Sc6MnCu5 (space group Immm); DFT-r2SCAN; C11 143 GPa; C12 68.8 GPa; C13 54.3 GPa; C22 127 GPa; C23 69.3 GPa; C33 145 GPa
Li5Cu(PO4)2 (space group P21/m); r2SCAN+U; ΔHf -2.4 eV per atom